Within HSEsol, Cs2RbTlPd2S4 (Cm, #8) is found to have a theoretical energy gap of 2.22 eV.

AuPd (P-6m2, #187) was studied in HSE12, where its theoretical energy gap equals 0.00 eV.